crystal & symmetry & method & result \\
\hline
Fd-3m C(100) on I-4 Cu2ZnSnS4(001) & - & r2SCAN+rVV10 & minimum distance across the interface d$_{min}$ 1.78 angstrom \\
PaO$_{2}$Br & Cmcm & r2SCAN+rVV10 shifted to the HSE06 gap & long-wavelength index of refraction 2.06; clamped-ion dielectric permittivity ε(∞) 4.25; n(589 nm) 2.13; optical birefringence (λ → ∞) 0.106; birefringence at 589 nm 0.142; V-number 20 \\